Computed values

| crystal | method | remark | vibrational entropy S_vib at room temperature [k_B per atom] | zero-point vibrational energy [meV atom⁻¹] |
|---|---|---|---|---|
| C81H19 glass (2.206 g/cc) | r²SCAN+rVV10 | a learned potential made the glass | 0.640 | 194 |
| HfO2–ZrO2–La2O3–MgO glass (42.5 mol% HfO2, 32.4 mol% ZrO2, 11.7 mol% La2O3, 13.4 mol% MgO) | r²SCAN+rVV10 | a learned potential made the glass | 2.49 | 64.3 |
| non-crystalline Co65Nb20Si15 (at.%) | r²SCAN | a learned potential made the glass | 3.46 | 38.8 |
| C66H34 glass (1.743 g/cc) | r²SCAN+rVV10 | a learned potential made the glass | 0.707 | 213 |
| In20Ge49Se31 glass (at.%) | r²SCAN+rVV10 | a learned potential made the glass | 4.83 | 26.2 |
| Si0.61Al0.15Zr0.13B0.11O0.84N0.69 glass | r²SCAN+rVV10 | a learned potential made the glass | 1.53 | 103 |
| Ge31Se57S12 glass (at.%) | r²SCAN+rVV10 | a learned potential made the glass | 4.57 | 31.3 |
| Sb33S67 glass (at.%) | r²SCAN+rVV10 | a learned potential made the glass | 4.33 | 34.0 |
| ZrO2–Al2O3–La2O3 glass (67.5 mol% ZrO2, 24.5 mol% Al2O3, 7.9 mol% La2O3) | r²SCAN+rVV10 | a learned potential made the glass | 2.13 | 74.0 |
| Al2O3–SiO2–B2O3 glass (54.8 mol% Al2O3, 41.3 mol% SiO2, 4 mol% B2O3) | r²SCAN+rVV10 | a learned potential made the glass | 1.60 | 97.1 |
| amorphous Si43La24Nb19Al14 oxide | r²SCAN+rVV10 | a learned potential made the glass | 2.14 | 84.5 |
| In2O3–Al2O3–SnO2 glass (73.4 mol% In2O3, 10.1 mol% Al2O3, 16.5 mol% SnO2) | r²SCAN+rVV10 | a learned potential made the glass | 2.55 | 63.9 |
| ZrO2–La2O3–HfO2 glass (66.3 mol% ZrO2, 14.3 mol% La2O3, 19.4 mol% HfO2) | r²SCAN+rVV10 | a learned potential made the glass | 2.54 | 63.4 |
| amorphous Si72B28 oxynitride with 51% N | r²SCAN+rVV10 | a learned potential made the glass | 1.35 | 116 |
| non-crystalline Co76B24 (at.%) | r²SCAN | a learned potential made the glass | 2.93 | 50.7 |
| ZnO–SnO2–Al2O3 glass (63.2 mol% ZnO, 33.2 mol% SnO2, 3.6 mol% Al2O3) | r²SCAN+rVV10 | a learned potential made the glass | 2.56 | 64.2 |